compound  symmetry  system  experiment  theory  remark  calculated energy gap [eV]
rhombohedral Al2In3NSb4  R3m  -  -  DFT-LDA  -  0.0
orthorhombic NiTeSe  Pmn21  -  -  DFT (r2SCAN)  -  0.0
orthorhombic silver magnesium indium telluride (AgMg2InTe4)  Pmn21  -  -  hybrid DFT (HSE06)  -  2.1
KIO3  R3  -  KIO3 (P1): optical gap = 4.02 eV (single crystal, 298 K, optical absorption edge)  hybrid DFT (HSE06)  -  4.1
triclinic barium cerium silver bromide (BaCeAg2Br8)  P-1  -  -  hybrid DFT (HSE06)  -  1.4
tetragonal SnCd2SiP4  I-4  -  -  hybrid DFT (HSE06)  -  2.0
Ca16AlGe15O48  P-1  -  -  r2SCANh  -  0.0
tetragonal AgCuAl6 intermetallic  P4/mmm  -  -  hybrid DFT (HSE06)  -  0.0
tetragonal ordered Ga0.75Al0.25N  I-42m  (001) in-plane biaxial strain of +1.2%  Ga0.75Al0.25N (alloy, amorphous): optical gap = 4.1 eV (film, from transmission cutoff near 300 nm, UV-visible transmission)  TASK  -  3.4
As2O3  P21  -  As2O3 (phase not stated): band gap = 4.0 eV (approximate value)  hybrid DFT (HSE06)  -  4.3
CaCu  Cmcm  on the lattice of CaAu  -  DFT (PBEsol)  -  0.0
orthorhombic zinc palladium platinum oxide (ZnPd2PtO6)  Cmmm  -  -  DFT (r2SCAN)  -  0.0
tetragonal Ta4Rh intermetallic  I4/m  (110)-oriented surface, 5.0 Å thin film  -  DFT-LDA  -  0.0
Lu2O3  C2/m  -  Lu2O3 (cubic, Ia-3): band gap = 5.8 eV  r2SCAN0  -  6.6
YCo2SiSb  I4mm  -  -  PBEsol+DMFT  -  0.0
monoclinic rubidium copper oxide (RbCuO2)  P21/m  -  -  DFT (r2SCAN)  doubtful: two programs disagree under PBEsol  1.3